Calculated properties

[DFT-PBEsol] BaAs2P in C2/m: unit cell volume = 413.6 Å³, number of formula units Z = 4
[RPBE] AgCuAu2Sn2 in Cmcm: volume of the conventional unit cell = 494.9 Å³, number of atoms in the cell = 24
[rev-vdW-DF2] Ge4SSe3 in Cmc21: unit-cell volume (32 atoms) = 733.2 Å³
[PBE+D3(BJ)] AlSb in F-43m: volume of the unit cell = 234.5 Å³, number of atoms in the cell = 8
[PET-OMat-S (machine-learned potential)] NaCuCdS2 in P3m1: conventional cell volume (5 atoms) = 102.9 Å³
[MACE-MPA-0+D3(BJ) (machine-learned potential)] Al2Ga2SbAs3 in Cmm2: unit-cell volume = 386.1 Å³, number of formula units Z = 2
[MACE-MPA-0 (machine-learned potential)] Y12AlSn3 in P4/mmm: conventional cell volume = 457.2 Å³, number of formula units Z = 1
[r²SCAN+rVV10] LaScC2 in P2_1/c: unit cell volume (Z = 4) = 276.3 Å³, volume per atom = 17.27 Å³
[MACE-MPA-0 (machine-learned potential)] Cs2SrSe2O8 in R-3m: unit cell volume (hexagonal axes) = 741.7 Å³, number of formula units Z = 3, volume per atom = 19.02 Å³
[DFT-r2SCAN] NaCu3Ti4O12 in P-1: unit cell volume (Z = 2) = 414.8 Å³
[DFT-PBEsol] PdPt3Se3Te in Pm: conventional cell volume = 179.8 Å³, number of formula units Z = 1, volume per atom = 22.47 Å³
[MACE-MPA-0 (machine-learned potential)] ordered PbSe0.25Te0.75 in P-1: unit cell volume (8 atoms) = 272.5 Å³, volume per atom = 34.06 Å³
[DFT-r2SCAN] Mg2Sb2Se3SI2 in Cm: cell volume V (20 atoms) = 553.3 Å³
[r²SCAN+rVV10] BaYCuO3 in Cmce: unit cell volume = 790.1 Å³, number of atoms in the cell = 48
[DFT-PBEsol] HfNiSi in F-43m: cell volume (12 atoms) = 187.2 Å³
[PET-OMAD-S (machine-learned potential)] CsZnInBr5Cl in P1: volume of the unit cell (Z = 1) = 316.7 Å³
[r²SCAN+rVV10] NaSn4(PO4)3 in R3c: unit cell volume (hexagonal axes) = 1855 Å³, number of atoms in the cell = 120, volume per atom = 15.46 Å³
[MS2] ferroelectric LiNbO3 in R3c: unit cell volume (hexagonal axes, Z = 6) = 315.2 Å³
[DFT-PBE] SnGeSi2O8 in P1: volume of the conventional unit cell = 207.5 Å³, number of formula units Z = 1, volume per atom = 17.29 Å³
[DFT-PBEsol] MnCo4Ga3 in Pmmm: unit cell volume (8 atoms) = 92.24 Å³
[DFT-HSE06] LaNbS4 in C2/c: unit-cell volume (Z = 4) = 561.4 Å³
[r²SCAN+D3(BJ)-ATM] BaSbAsBi in Cm: unit cell volume (Z = 4) = 543.5 Å³
[DFT (LDA)] BiP3S2Te4 in R3m: unit cell volume (hexagonal axes, Z = 3) = 708.2 Å³
[GFN1-xTB (tight binding)] In2Ga3AlAsP5 in Cm: unit cell volume (24 atoms) = 558.9 Å³